Computed values

According to HSE06, Al2In2P3As (P3m1) has a density of 3.963 g/cm³, a mean distance to the nearest neighbour of 2.455 Å, a lattice constant a of 4.049 Å, a lattice constant c of 13.32 Å and a mean distance from the In site to its 4 nearest neighbours of 2.525 Å.